DFT results

Compound & Space group & Case & Method & Remark & Result \\
\hline
CaGa3Al & I4mm & at p = 2 GPa & MACE-MPA-0 (machine-learned potential) & - & volume per atom 20 Å³ per atom \\
Zr4NbAl3 & I4/mcm & - & r²SCAN & - & ΔE_f -0.4 eV per atom \\
strontium monotelluride & P6_3/mmc & - & r²SCAN & - & frequency of the lowest Γ-point optical mode (negative values denote imaginary frequencies) 79.71 1/cm; average lattice thermal conductivity at room temperature 4.877 W/(m·K); basal-plane (⊥ c) lattice thermal conductivity at room temperature 4.485 W/(m·K); c-axis phonon thermal conductivity κ_ph at room temperature 5.660 W/(m·K); mean κ_lat of the monoisotopic crystal at room temperature 5.003 W/(m·K) \\
(101) MgCdSi2P4 surface & I-4 & terminated by a half layer of P, with Cd beneath, from the bulk band edges & r²SCAN & - & E_vac − E_VBM 5.3 eV \\
Ba5Ga4Se10 & Fmm2 & - & r²SCAN+rVV10 & without LO-TO splitting & highest Γ-point phonon frequency 315 1/cm \\
C(0001) [P6_3/mmc]/HfB2(10-11) [P6/mmm] interface & - & - & r²SCAN+rVV10 & - & ideal work of separation (W_sep) 0.456 J m⁻²; shortest distance across the interface 3.13 Å; contact potential difference (CPD) 0.0226 eV \\
La3Mg3PdIn2 & P-62m & - & r²SCAN & metallic, and in good metals electrons carry most of the heat & B/G ratio 2.19; longitudinal sound velocity 3.84 km s⁻¹; S-wave velocity V_S 2.05 km s⁻¹; average elastic wave velocity v_m 2.29 km s⁻¹; Debye characteristic temperature 226 K; κ_L,min 0.49 W/(m·K) \\
Al3O3(PO4) & R3m & - & r²SCAN & without LO-TO splitting & highest Γ-point phonon frequency 1193 1/cm \\
PtCoO2(01-12) [R-3m]/BaZnO2(01-12) [P3_121] interface & - & - & r²SCAN+rVV10 & - & shortest distance across the interface 1.95 Å; interfacial dipole energy 1.44 eV \\
CuBr(110) [F-43m] deposited on MgSiAs2(110) [I-42d] & - & - & r²SCAN+rVV10 with HSE06 band edges & this method missed its lab check & valence band offset ΔE_v (positive if lower in the substrate) 0.26 eV; conduction band offset ΔE_c (positive if lower in the substrate) 0.69 eV \\
(102) ZnBeO2 surface & I-42d & - & r²SCAN & - & E_vac − E_VBM 6.6 eV \\
huntite-type neodymium gallium borate & - & beryllium substitutional on boron (BeB), atomic position 9e: 0.44, 0, 0.5 & r²SCAN with HSE06 band edges & further charges may be stable; 4f levels left out & (0/1-) acceptor level above the valence band 1.38 eV; (0/1-) acceptor level below the conduction band 5.26 eV \\
SrAu3Zn & I4mm & - & r²SCAN & - & magnitude of the Zn quadrupole coupling constant 8.34 MHz; position of the highest-frequency peak in the zinc NQR spectrum 2.50 MHz \\
Sc3Zn4Ga4 & Immm & - & r²SCAN & - & lightness (L*) 77; colour parameter a* 2; yellowness (b*) 0.00; C*_ab 2 \\
Ti6ZnGa & Pm-3 & - & r²SCAN & - & Ti–Ti nearest-neighbor distance 2.51 Å; shortest Ti–Ga distance 2.82 Å; shortest Ti–Zn distance 2.82 Å \\
BaRh & Cmcm & - & r²SCAN & - & (ρλ)_max (worst transport axis) 43.2 ×10⁻¹⁶ Ω m² \\